Calculated properties

* CaMgPb2P4 (space group Ama2, No. 40): MACE-MPA-0 (machine-learned potential) unit cell volume 943.8 Å³, number of atoms in the cell 32, volume per atom 29.49 Å³
* Y2ZnTe4 (space group Pnma, No. 62): HSE volume of the unit cell 949.8 Å³, number of atoms in the cell 28, volume per atom 33.92 Å³
* BaLa2Mn2O7 (space group I4/mmm): r²SCAN unit cell volume (Z = 2) 319.4 Å³, volume per atom 13.31 Å³
* Pb2IrO6 (space group Pbcn, No. 60): r²SCAN unit cell volume (36 atoms) 474.1 Å³
* HfZn (space group Pm-3m, No. 221): r²SCAN cell volume V (Z = 1) 35.26 Å³, volume per atom 17.63 Å³
* BeCu2Br4 (space group I-42m, No. 121): BEEF-vdW unit cell volume (Z = 2) 357.7 Å³
* NbCoSn (space group P-62m, No. 189): GGA-PBEsol conventional cell volume (Z = 3) 143.1 Å³, volume per atom 15.90 Å³
* CuAgGa4As2Te4 (space group C222, No. 21): rVV10 unit cell volume 680.4 Å³, number of atoms in the cell 24, volume per atom 28.35 Å³